Simulation summary

Calculations on Ba₂UCoO₆ [Fm3̄m] with PBEsol+U yield a conventional cell volume (Z = 4) of 574.5 Å³.

Calculations on CaPuV₂O₈ [I4̄m2] with r2SCAN+U yield a conventional cell volume (Z = 2) of 326.6 Å³.

With r2SCAN+rVV10, we obtain for Ba₃Al₃Ge₂Si [P6̄2m] a conventional cell volume of 251.4 Å³ and a number of atoms in the cell of 9.

Calculations on Ho₂Si₂O₇ [P2₁/c] with r2SCAN yield a conventional cell volume of 497.2 Å³ and a number of formula units Z of 4.

With PBEsol, we obtain for TiNbCo₂Cu [Ama2] a conventional cell volume of 527.8 Å³ and a number of atoms in the cell of 40.

With WC, we obtain for LaCo₂Ge₂ [I4/mmm] a conventional cell volume (10 atoms) of 167.0 Å³ and a volume per atom of 16.70 Å³.

Calculations on CdBe2S2Se [R3m] with PET-OMAD-S (machine-learned potential) yield a conventional cell volume (hexagonal axes) of 326.8 Å³ and a number of formula units Z of 3.

Calculations on Ga₈BiAs₇ [F4̄3m] with r2SCAN yield a conventional cell volume of 1523 Å³ and a number of formula units Z of 4.

With r2SCAN, we obtain for Mn₂Pb₃Se₂Te₃ [R3m] (remark: not the ground state) a conventional cell volume (hexagonal axes, Z = 3) of 858.8 Å³.

With SevenNet-0 (machine-learned potential), we obtain for CaCH2O3Cl [C2/m] a conventional cell volume (32 atoms) of 394.7 Å³ and a volume per atom of 12.34 Å³.

Calculations on TiTaMnIr [F4̄3m] with MACE-MPA-0 (machine-learned potential) yield a conventional cell volume of 235.2 Å³ and a number of formula units Z of 4.

Calculations on TaO₂F [P4/mmm] with PBEsol yield a conventional cell volume of 60.61 Å³ and a number of formula units Z of 1.

Calculations on PbCd₂F₆ [C2/m] with r2SCAN yield a conventional cell volume (Z = 2) of 315.5 Å³ and a volume per atom of 17.53 Å³.

With GAM, we obtain for K₂RuF₆ [P3̄m1] a conventional cell volume of 140.1 Å³ and a number of formula units Z of 1.

With PBEsol, we obtain for La₂MnSiO₆ [P4/mmm] a conventional cell volume (Z = 1) of 109.9 Å³.

Calculations on SrCaAg4Ge2S8 [P222] with PET-OMat-S (machine-learned potential) yield a conventional cell volume of 365.0 Å³ and a number of formula units Z of 1.

With PET-OMAD-S (machine-learned potential), we obtain for BaCN₂ [R3̄m] a conventional cell volume (hexagonal axes) of 240.6 Å³, a number of atoms in the cell of 12 and a volume per atom of 20.05 Å³.

With BLYP, we obtain for Ru₃IrO₈ [C2/m] a conventional cell volume (Z = 2) of 267.0 Å³.

Calculations on KAuSe [Cmcm] with PBE yield a conventional cell volume of 389.4 Å³, a number of formula units Z of 4 and a volume per atom of 32.45 Å³.

Calculations on pyrite-type RhS₂ with PBE yield a conventional cell volume of 190.2 Å³, a number of formula units Z of 4 and a volume per atom of 15.85 Å³.

With PBEsol, we obtain for Cd₃Sn₂SeTe₄ [I4mm] a conventional cell volume of 554.1 Å³ and a number of formula units Z of 2.

With r2SCAN, we obtain for Pd3Bi2Sb2 [C2/m] a conventional cell volume of 326.6 Å³ and a number of atoms in the cell of 14.

Calculations on SnCSi₈ [Cm] with GFN1-xTB (tight binding) yield a conventional cell volume (Z = 2) of 399.9 Å³.

With PBEsol, we obtain for FeAu₂Zn [Fm3̄m] a conventional cell volume of 239.0 Å³, a number of formula units Z of 4 and a volume per atom of 14.94 Å³.